DFT results

## a-Y<sub>40</sub>O<sub>60</sub>, Vac<sub>O</sub> center, mean value for the sites sampled
HSE06 results
remark: this method failed its lab check; a learned potential made the glass
double donor level (+/2+) above E<sub>v</sub>: 4.01 eV
double donor level (+/2+) below E<sub>c</sub>: 1.19 eV

## N<sub>3</sub>Sr<sub>2</sub>Ta (C2/c, monoclinic)
r2SCAN results
principal component of the electric field gradient at the tantalum site: -13.4 ×10²¹ V/m²
EFG asymmetry parameter η at the Ta site: 0.71
Ta quadrupolar coupling magnitude: 1031 MHz
max. NQR freq. (Ta): 209 MHz

## As<sub>4</sub>CdGeIn<sub>2</sub> (I-42m, tetragonal), (100) face, 6.0-Å-thick slab
MACE-MPA-0+D3(BJ) (machine-learned potential) results
surface energy γ: 0.89 J/m2

## Bi<sub>2</sub>O<sub>9</sub>W<sub>2</sub> (Pbcn, orthorhombic), W<sub>Bi</sub> center
r2SCAN with HSE06 band edges results
remark: further charges may be stable
E<sub>ZPL</sub> (hole capture, initial charge +2): 2.66 eV
lattice reorganization energy λ (h⁺ capture, initial q = +2): 0.73 eV
mean energy of the phonons coupled to hole capture by a centre of charge +2: 73 meV
classical NMP hole-capture barrier (initial charge state +2): 1.27 eV
PL peak position for radiative hole capture by the +2 charge state: 1.93 eV
spectral width of the emission at T = 300 K (h⁺ capture, initial q = +2): 0.58 eV